Computed values

## CaB2S4 (Pbcn), at 300 K
r2SCAN meta-GGA results
CV/V: 1.56 MJ/(m³ K)

## InBi intermetallic (P63mc)
r²SCAN+rVV10 results
compression modulus: 38 GPa

## CaCu4Ag8 intermetallic (I4/mmm)
r2SCAN meta-GGA results
magnitude of CQ(Cu): 14.5 MHz
position of the highest-frequency peak in the copper NQR spectrum: 8.24 MHz

## cubic GeTe (Fm-3m), (311) surface, ending in half a plane of Te over Ge
r²SCAN+rVV10 results
computed band gap energy at the crystal face: 0.12 eV